| Formula | Space group | System | Method | Remark | Result | observed |
|---|---|---|---|---|---|---|
| tetragonal Sc₅Ni₄Cu | P4/mmm, tetragonal | - | r2SCAN meta-GGA | - | 450 nm reflectance 35 %; 550 nm reflectance 31 %; 633 nm reflectance 39 %; 650 nm reflectance 42 % | - |
| K3Cu3Th2S7 | Cmcm | - | rev-vdW-DF2 | - | formation energy -1.40 eV/atom | - |
| trigonal CsAg₃S₂ | P3̄m1, trigonal | temperature: 900, bands: hse06, carriers: holes, doping: 19 | strained cells' stresses (r2SCAN) | - | longitudinal modulus M passed to AMSET 22 GPa | - |
| tetragonal PtScTaO₆ | P4₂nm, tetragonal | - | r2SCAN meta-GGA | - | dimensionless Fröhlich coupling strength for electrons 1.28; E_b (electron polaron) 95 meV; electron polaron effective mass 0.86 m_e; hole Fröhlich coupling constant 2.88; polaron binding energy for holes 221 meV | - |
| two-layer pseudowollastonite (monocalcium silicate) | - | Oᵢ center | DD-RSH-CAM | - | trap level E_t − E_v (2+/1+) 2.09 eV; trap depth E_c − E_t (2+/1+) 6.83 eV; trap level E_t − E_v (1+/0) 2.44 eV; trap depth E_c − E_t (1+/0) 6.48 eV; trap level E_t − E_v (0/2−) 4.41 eV; trap depth E_c − E_t (0/2−) 4.51 eV | - |
| tetragonal MgMnInO₄ | P4₁22, tetragonal | - | r2SCAN+U | - | hole eff. mass (c direction) 4.0 m_e | - |
| orthorhombic YRuGe | Pnma, orthorhombic | - | r2SCAN meta-GGA | - | formation energy -0.76 eV/atom | - |
| monoclinic LaPt₂Al₃ | C2/m, monoclinic | (201̄) surface | r2SCAN meta-GGA | - | work function Φ 3.57 eV | - |
| C28H30N4O4 | P-1 | - | r2SCAN+rVV10 | - | energy above the hull (EAH) 179 meV per atom; cohesion energy 4.95 eV/atom; crystallographic density D_x 1.39 g/cm³ | - |
| cubic RbKHgSb | F4̄3m, cubic | - | HSE06 hybrid DFT | doubtful: it includes the strain energy of another functional's geometry | total energy with respect to the P6̄m2 structure 46.48 meV per atom | - |
| γ-indium sesquiselenide | - | - | r2SCAN+rVV10 | - | ab-plane effective electron mass 0.15 m_e; effective electron mass in the c direction 0.18 m_e | In2Se3 (phase not stated): electron mass = 0.24 m_e |
| rhombohedral LaPtSi₂ | R3̄m, rhombohedral | - | r2SCAN+rVV10 | doubtful: it includes the strain energy of another functional's geometry | formation energy -1.03 eV/atom | - |
| hexagonal Ca₃Rh(CN)₃ | P6₃/m, hexagonal | - | r2SCAN meta-GGA | - | mean force-constant self-term for Ca 90 N/m; mean force-constant self-term for Rh 387 N/m; mean force-constant self-term for C 545 N/m; mean force-constant self-term for N 442 N/m | - |
| monoclinic Sr₂ZrSe₄ | P2₁/c, monoclinic | - | r2SCAN meta-GGA | - | crystallographic density D_x 4.93 g/cm³; ΔE vs. competing phases 75 meV per atom; cohesion energy 4.73 eV/atom | - |
| triclinic Ag₁₆Al₁₅BTe₈Se₂₄ | P1, triclinic | - | HSEsol | - | calculated energy gap including spin-orbit interaction 2.02 eV; crystallographic density D_x 5.26 g/cm³; ΔE vs. competing phases 29 meV per atom | - |
| monoclinic MnOF | Pm, monoclinic | - | r2SCAN+U | - | J_s 0.70 T; spin polarization P at the Fermi energy 100 % | - |
| tetragonal Pt₃Cu₅ | P4mm, tetragonal | - | GGA-PBEsol | - | crystallographic density D_x 14.54 g/cm³; average nearest-neighbor distance 2.543 Å; unit-cell edge length a 3.804 Å; c 7.125 Å; mean bond length between the Pt site and its 12 nearest neighbours 2.679 Å | - |
| orthorhombic C₇H₁₀N₂O | Pca2₁, orthorhombic | - | HSE06 hybrid DFT | - | calculated bandgap 3.96 eV | - |
| orthorhombic PtAu₅ | Cmmm, orthorhombic | (100)-plane biaxial strain: -1.2% | r2SCAN meta-GGA | - | lowest optical phonon frequency at Γ (imaginary shown as negative) 67.85 cm^-1 | - |
| tetragonal CaSnP | P4/nmm, tetragonal | (001) surface, terminated by Ca over P | r2SCAN+rVV10 | - | Ca surface-atom displacement along the outward normal, referenced to the slab center -0.17 Å | - |
| orthorhombic CaIn₆Sn₅ | Immm, orthorhombic | - | r2SCAN meta-GGA | - | unscreened free-electron (Drude) plasma energy 5.90 eV; lowest bare plasma energy over all polarisations 5.49 eV; energy of the lowest plasmon mode 12.00 eV; localised surface plasmon Q factor (−ε_1/ε_2) for 633 nm light 1.2; absorptance averaged over the solar spectrum in the opaque limit 16 %; T_vis of a 10 nm film 11 % | - |
| rhombohedral RbBa₂Ni₂F₉ | R3m, rhombohedral | - | r2SCAN+U | - | electric field gradient V_zz at Rb 1.37 ×10²¹ V/m²; EFG asymmetry parameter η at the Rb site 0.00; magnitude of e²qQ/h at the Rb site 4.42 MHz; frequency of the uppermost Rb NQR line 2.21 MHz | - |
| rhombohedral Ta₂V₃W | R3̄m, rhombohedral | - | HSE06 hybrid DFT | without LO-TO splitting | ω_max(Γ) 389 cm^-1 | - |
| cubic NH₄Ga₄F₁₂ | I4̄3m, cubic | - | r2SCAN meta-GGA | - | difference in reflectivity between polarization directions at a wavelength of 633 nm 0 points; avg. imaginary dielectric constant from band-to-band transitions (800–2500 nm) 0.0; average 700–1350 nm optical absorption per particle volume for a small spherical nanoparticle in water 51.2 μm² per μm³; average 400–700 nm optical absorption per particle volume for a small spherical nanoparticle in water 1.3 μm² per μm³ | - |